According to DFT (r2SCAN), LiRu7N [Amm2] has a total spin moment of 0.00 μB per formula unit.